Simulation summary

Formula & Symmetry & Theory & Result \\
\hline
LaAu$_{3}$In$_{4}$ & #123 & r²SCAN+rVV10 & shear modulus μ 25 GPa; elastic modulus (E) 69 GPa \\
Ti$_{4}$IrAl$_{5}$ & #123 & hybrid DFT (HSE06) & calculated energy band gap 0.00 eV \\